Simulation summary

With r2SCAN meta-GGA, we obtain for ZrTaC [P3m1] a density of states at the Fermi level of 0.55 per eV per atom. Calculations on La$_{9}$Bi$_{5}$O$_{5}$ [P4/n] with r2SCAN+rVV10 yield a density of states at the Fermi level of 0.35 per eV per atom. With r2SCAN meta-GGA, we obtain for CaScNi$_{2}$Si$_{4}$ [Amm2] a density of states at the Fermi level of 0.33 per eV per atom. With r2SCAN+rVV10, we obtain for FeGeAsO [P4/nmm] a density of states at the Fermi level of 0.25 per eV per atom. With r2SCAN meta-GGA, we obtain for CuNi5S8 [F-43m] a density of states at the Fermi level of 0.48 per eV per atom. With r2SCAN meta-GGA, we obtain for Sr$_{3}$Pd$_{4}$Ga$_{2}$ [C2/m] a density of states at the Fermi level of 0.47 per eV per atom. Calculations on Eu$_{2}$RhCuIn$_{4}$ [Amm2] with r2SCAN meta-GGA yield a density of states at the Fermi level of 0.66 per eV per atom. With r2SCAN meta-GGA, we obtain for La$_{4}$Pd$_{3}$Au$_{5}$ [Pm] a density of states at the Fermi level of 0.49 per eV per atom. With r2SCAN meta-GGA, we obtain for rock-salt AgF [Fm-3m] a density of states at the Fermi level of 0.055 per eV per atom. With r2SCAN meta-GGA, we obtain for La$_{3}$Mg$_{2}$Pd$_{3}$In [Amm2] a density of states at the Fermi level of 0.67 per eV per atom. With r2SCAN+U, we obtain for Ruddlesden-Popper Sr$_{4}$Fe$_{3}$O$_{10}$ a density of states at the Fermi level of 0.10 per eV per atom. Calculations on AgAu$_{3}$Ga$_{2}$ [C2/c] with r2SCAN meta-GGA yield a density of states at the Fermi level of 0.28 per eV per atom. With r2SCAN meta-GGA, we obtain for Ag3TcBr2F6 [C2/m] a density of states at the Fermi level of 0.48 per eV per atom. Calculations on LaCr$_{4}$N$_{4}$ [I4/m] with r2SCAN meta-GGA yield a density of states at the Fermi level of 0.18 per eV per atom. With r2SCAN meta-GGA, we obtain for Y$_{7}$Ni$_{2}$Zn [P4/mbm] a density of states at the Fermi level of 1.10 per eV per atom. With r2SCAN meta-GGA, we obtain for Sc2V4Si3C3 [C2/c] a density of states at the Fermi level of 0.63 per eV per atom.